Simulation summary

Ca8Pd3Au2 (Cmmm) by r²SCAN → visible transmittance T_vis at a film thickness of 10 nm 44 %, width of the energy range where the principal components of Re ε differ in sign 0.00 eV, interband ε_2 averaged over 800–2500 nm 36
Y6PN2S3 (C2/m) by r²SCAN → visible transmittance T_vis at a film thickness of 10 nm 80 %, width of the energy range where the principal components of Re ε differ in sign 0.00 eV, interband ε_2 averaged over 800–2500 nm 14